DFT results

| Compound | Symmetry | Case | Theory | Remark | Result |
|---|---|---|---|---|---|
| cubic ordered ZnTe₀.₂₅Se₀.₇₅ | P4̄3m | point defect Te_Zn | HSE06 | - | transition level above valence band (+2/+1) 0.41 eV; transition level below conduction band (+2/+1) 1.72 eV; transition level above valence band (+1/0) 0.71 eV; transition level below conduction band (+1/0) 1.42 eV; transition level above valence band (0/-1) 1.80 eV; transition level below conduction band (0/-1) 0.33 eV |
| calcite-type scandium borate | - | point defect Be_B | HSE06 | further charges may be stable | transition level above valence band (+1/0) 0.29 eV; transition level below conduction band (+1/0) 6.00 eV; transition level above valence band (0/-1) 1.00 eV; transition level below conduction band (0/-1) 5.30 eV |
| monoclinic CsOH·3H₂O | P2₁/c | point defect Ba_Cs | HSE06 | - | transition level above valence band (+1/0) 6.24 eV; transition level below conduction band (+1/0) 0.27 eV |
| m-hafnium dioxide | - | Zr_Hf-Liᵢ pair | HSE06 | some electrons of Zr_Hf–Li_i(0) may be the host's own; some electrons of Zr_Hf–Li_i(-1) may be the host's own | transition level above valence band (0/-1) 5.37 eV; transition level below conduction band (0/-1) 0.32 eV |
| orthorhombic Ag₂SnTe₂Se | Cmc2₁ | point defect Ag_Sn | r²SCAN+rVV10 with HSE06 band edges | further charges may be stable | transition level above valence band (-1/-2) 0.43 eV; transition level below conduction band (-1/-2) 0.10 eV |
| Li2TaNbO6 | R3 | Li on Ta's site | HSE06 | further charges may be stable | transition level above valence band (+3/+1) 0.81 eV; transition level below conduction band (+3/+1) 4.34 eV; transition level above valence band (+1/0) 1.73 eV; transition level below conduction band (+1/0) 3.42 eV; transition level above valence band (0/-4) 2.10 eV; transition level below conduction band (0/-4) 3.05 eV |
| BaLaAuTeSe2 | Cmcm | F on Se's site | r²SCAN+rVV10 with HSE06 band edges | - | transition level above valence band (+1/-1) 1.02 eV; transition level below conduction band (+1/-1) 0.74 eV |
| triclinic C₁₄H₁₃N₅O₅ | P1̄ | point defect V_O, Wyckoff site 2i, x = 0.38, y = 0.73, z = 0.93 | DD-RSH-CAM | further charges may be stable | transition level above valence band (+1/0) 0.85 eV; transition level below conduction band (+1/0) 3.11 eV |